When tetragonal Sc3 Sn1 Zn2 [P4/mmm, tetragonal] is calculated with LDA, the calculated bandgap is 0.00 eV.
We ran HSE06 on trigonal Br3 Cs2 K1 [P-3m1, trigonal] and found that its calculated bandgap is 5.52 eV.
We ran r2SCAN+U on tetragonal Cr1 In1 Li2 O4 [I-4m2, tetragonal] and found that its calculated bandgap is 2.79 eV.
When tetragonal Al1 Ga1 N4 Sc2 [I-4, tetragonal] (+3% [110] uniaxial strain, lateral dimensions fixed) is calculated with GW (G0W0@HSE06), the calculated bandgap is 4.19 eV.
We ran DD-r2SCANH with spin-orbit coupling on trigonal ordered Cd0.2Zn0.8O [P3m1, trigonal] and found that its calculated bandgap is 1.44 eV.
We ran revPBE on ZrCl4 [P2/c] (remark: it relaxed far from the starting structure) and found that its calculated bandgap is 3.78 eV.
We ran r2SCAN on orthorhombic Al2 Fe3 Th1 [Cmmm, orthorhombic] and found that its calculated bandgap is 0.00 eV.
When orthorhombic CdSeO3·H2O [Pnma, orthorhombic] is calculated with r2SCAN+rVV10, the calculated bandgap is 4.50 eV.